RbTlSb2S4 in C2 / WC / calculated energy gap 1.29 eV
Pd3Pt in I4/mmm / DFT-r2SCAN / unsigned on-site spin magnetic moment (Pd, w/ SOC) 0.31 Bohr magnetons / unsigned on-site spin magnetic moment (Pt, w/ SOC) 0.39 Bohr magnetons / total ms (with SOC) 1.27 μB per formula unit
La3Pd4Ga4 in Immm / DFT-r2SCAN / mean atomic volume 21.5 Å³/atom
Sr2MgAg3Sb4 in P-4m2 / r2SCAN+rVV10 / Sr-site Vzz 1.48 ×10²¹ V/m² / strontium electric field gradient (EFG) asymmetry parameter 0.02 / magnitude of e²qQ/h at the Sr site 10.9 MHz / Sr NQR frequency ν_NQR (highest line) 1.82 MHz / Mg-site Vzz -0.34 ×10²¹ V/m² / magnesium electric field gradient (EFG) asymmetry parameter 0.00
Zr3Sc2Zn in P4/mmm / DFT-r2SCAN / density ρ 5.402 g/cm^3 / mean nearest-neighbor separation 3.056 Å / unit cell dimension a 3.192 Å / unit-cell parameter c 12.94 Å / average of the 12 shortest interatomic distances from the Sc site 3.217 Å
NiInGe in F-43m / DFT-r2SCAN / real part of the relative permittivity at 633 nm 8.7 / optical dielectric constant (imaginary part, 633 nm) 18
beta-silicon nitride in P6_3/m, Si-on-N antisite defect next to Si-site Ti / DFT-HSE06 (remark: some electrons of Si_N–Ti_Si(-4) may be the host's own; Si_N–Ti_Si(-4) may not be converged) / binding energy Eb (positive means attraction) for Si_{N}^-1 + Ti_{Si}^-2 + e⁻ → (Si_{N}–Ti_{Si})^-4 -0.08 eV
CaLaRh2N2 in P-4m2 / DFT-r2SCAN / bare conduction-electron plasma energy Ep 4.73 eV / lowest bare plasma energy over all polarisations 0.96 eV / lowest plasmon frequency 12.28 eV / solar absorptivity of the opaque material 44 % / VLT (10 nm film) 33 % / width of the hyperbolic region 0.10 eV
VRh2Pt in Ama2 / DFT-r2SCAN / DOS(EF) 0.78 per eV per atom
cubic TmIn3(110)/orthorhombic SrHfO3(001) interface / r2SCAN+rVV10 / shortest distance across the interface 2.08 Å / interface dipole 0.85 eV
LaAuGa2 in R-3m / DFT-PBEsol / minimum optical phonon frequency ω_min at the Γ point (imaginary modes negative) 74.65 1/cm / basal-plane ρe-ph at 300 K 26.51 micro-ohm cm / phonon-induced electrical resistivity in the c direction at 300 K 45.40 micro-ohm cm / electron-phonon coupling strength λ 0.515 / mean free path of electrons at 300 K 5.351 nm
L12 Pd3Au in Pm-3m / DFT-r2SCAN / total ms (with SOC) 0.00 μB per formula unit
CuAgC4N6 in Amm2, superlattice with a 2 + 2 repeat / HSE06+D3 / average distance from Ag to its 2 nearest neighbors 2.036 Å
Zr3TiSb2As2 in P-6m2 / DFT-PBEsol / electronic DOS in a window of about ±0.4 eV centered on the Fermi energy 0.366 states/eV per atom
Pd8In in I4/mmm / DFT-r2SCAN / mean atomic volume 15.3 Å³/atom
BaCoZn3 in Pm-3m / rMS-RPBEl / electronic DOS in a window of about ±0.2 eV centered on the Fermi energy 0.497 states/eV per atom
cesium iodate (CsIO3) in R3m / DFT-r2SCAN / magnitude of e²qQ/h at the I site 873 MHz / I NQR frequency ν_NQR (highest line) 262 MHz / O-site Vzz 14.3 ×10²¹ V/m² / oxygen electric field gradient (EFG) asymmetry parameter 0.08 / magnitude of e²qQ/h at the O site 8.83 MHz / O NQR frequency ν_NQR (highest line) 2.65 MHz
Cr3B4(0 1 1) in Immm, top layer Cr, then Cr and B and, on the other side, top layer Cr, then B / DFT-r2SCAN / average surface energy 3.31 J m⁻² / average of the principal surface stresses (mean of both faces, tension positive) -0.2 N/m
Fm-3m GeTe(110) on F-43m TiNiSn(110), fit 3 / r2SCAN+rVV10 with HSE06 band edges / valence band offset of GeTe with respect to TiNiSn 0.540 eV / conduction band offset of GeTe with respect to TiNiSn 0.226 eV
bismuth disulfide (BiS2) in C2/m, at 2 gigapascals / DFT-r2SCAN (remark: doubtful) / hole effective mass mh* harmonically averaged over directions 0.320 mₑ
rhombohedral BaTiO3(11-20)/cubic CaF2(110) interface / r2SCAN+rVV10 / work of separation per unit area 1.14 J m⁻² / shortest distance across the interface 2.24 Å / interface dipole 1.44 eV
InGa4As2Sb3 in Imm2, +2% biaxial strain in the (001) plane / DFT-PBEsol / minimum optical phonon frequency ω_min at the Γ point (imaginary modes negative) 41.96 1/cm
K2ThBr6 in P2_1/c / r2SCAN+rVV10 / nearest-neighbour bond length d(Th–Br) 2.83 Å / nearest-neighbour bond length d(K–Br) 3.28 Å
BaNiRhSb2 in I-4m2 / DFT-r2SCAN / magnitude of e²qQ/h at the Ni site 1.53 MHz / Ni NQR frequency ν_NQR (highest line) 0.763 MHz / Rh-site Vzz 2.33 ×10²¹ V/m² / rhodium electric field gradient (EFG) asymmetry parameter 0.00 / Sb-site Vzz 16.0 ×10²¹ V/m² / antimony electric field gradient (EFG) asymmetry parameter 0.14
V3B4(1 1 2) in Immm, top layer B, then VB / DFT-r2SCAN / isotropic surface stress f (tensile positive) 3.6 N/m
K2NaTlF6 in Fm-3m / r2SCAN shifted to the HSE06 gap / threshold energy for direct absorption of 10 per micrometer 6.63 eV / direct absorption coefficient at 589 nm 0.00 per μm / ideal solar cell efficiency η (thickness L = 0.5 μm, direct absorption) 0.0 %
V2(SO4)3 in C2/c / r2SCAN+U / distance to the convex hull 59 meV atom⁻¹ / density ρ 3.24 g/cm^3
CeRhSi in Pnma / DFT-HSE06 / largest magnitude of the magnetisation integrated over one Ce-centred atomic sphere 0.95 Bohr magnetons
Al42.86N14.29O42.86 glass, Al-site Ti / DFT-HSE06 (remark: this method failed its lab check in oxides; a learned potential made the glass) / standard deviation of the (+1/0) charge transition level above the VBM across sites 0.49 eV / standard deviation of the (0/-1) charge transition level above the VBM across sites 0.49 eV
Pt(100)–ML HfS2 interface / r2SCAN+rVV10 (remark: the sheet didn't stay whole) / Wad (unrelaxed) 1.86 J m⁻² / out-of-plane spacing between the 2D layer and the electrode 2.16 Å / contact work function 5.82 eV / shift of the vacuum level caused by the 2D overlayer -0.565 eV
Sm2Cu(SO4)2(TeO3)2 in P-1 / r2SCAN+U / nearest-neighbour bond length d(S–O) 1.46 Å / nearest-neighbour bond length d(Te–O) 1.89 Å / nearest-neighbour bond length d(Cu–O) 1.95 Å / nearest-neighbour bond length d(Sm–O) 2.34 Å
MgYSn2 in I4/mmm / PET-OMat-S (machine-learned potential) / modulus of rigidity (Hill average) 30.52 GPa / Young's modulus (Voigt–Reuss–Hill average) 77.09 GPa / C11 88.25 GPa / C12 49.92 GPa / C13 28.03 GPa / C33 99.87 GPa